DFT results

Compound & Case & Theory & E$_{vac}$ − E$_{VBM}$ (DD-RSH-CAM) [eV] & Surface DD-RSH-CAM electron affinity [eV] \\
\hline
B1 strontium sulfide & (100) surface plane & DD-RSH-CAM, as a correction to r2SCAN+rVV10 & 5.65 & 1.51 \\